Compound & Space group & Case & Functional & Calculated band gap [eV] & measured \\
\hline
Nb3W & Pm-3n & +2.25% shear strain between [001] and [110] & r2SCAN & 0.00 & - \\
silver mercury zinc fluoride (Ag2HgZnF6) & P2_1/c & - & r2SCAN & 0.90 & - \\
AlN & F-43m & - & HSE06+D3 & 4.58 & band gap 5.4 eV (zincblende, 298 K) \\
SrZrO3 & Pnma & - & evGW0 & 6.17 & - \\